With r2SCAN, we obtain for Ta2NiAs in P21/m a volume of the conventional unit cell of 121.3 Å³, a number of formula units Z of 2 and a volume per atom of 15.16 Å³.

Calculations on P8O19 in No. 6 with r2SCAN+rVV10 yield a cell volume V (Z = 1) of 311.3 Å³ and a volume per atom of 11.53 Å³.

With r2SCAN, we obtain for Zr2CN in No. 123 a cell volume V of 50.21 Å³, a number of atoms in the cell of 4 and a volume per atom of 12.55 Å³.

Calculations on Ba2Ca4HfO8 in No. 139 with PBEsol yield a cell volume V of 499.4 Å³ and a number of atoms in the cell of 30.

Calculations on Cd3Be2Se4Te in No. 160 with HISS yield a unit cell volume (hexagonal axes) of 746.8 Å³ and a number of atoms in the cell of 30.

With r2SCAN+rVV10, we obtain for GdTe2O5Cl in Pmma a unit cell volume of 255.1 Å³, a number of formula units Z of 2 and a volume per atom of 14.17 Å³.

Calculations on PdNiIn2 in No. 225 with BEEF-vdW yield a cell volume V of 277.5 Å³, a number of formula units Z of 4 and a volume per atom of 17.34 Å³.

Calculations on Hf2Ti3CN4 in I4mm with PBEsol yield a conventional cell volume of 207.6 Å³, a number of formula units Z of 2 and a volume per atom of 10.38 Å³.

With PET-OMat-S (machine-learned potential), we obtain for TiTaNb2Rh4 in No. 38 a unit cell volume of 253.0 Å³, a number of atoms in the cell of 16 and a volume per atom of 15.81 Å³.

With HSE06, we obtain for CaGaSbS in R3m a unit cell volume (hexagonal axes, Z = 3) of 368.4 Å³ and a volume per atom of 30.70 Å³.

Calculations on Sn2PtTe6 in No. 164 with rVV10 yield a unit cell volume (9 atoms) of 274.1 Å³ and a volume per atom of 30.46 Å³.

With r2SCAN, we obtain for Zr2W3B3 in No. 127 a volume of the conventional unit cell (Z = 4) of 426.6 Å³.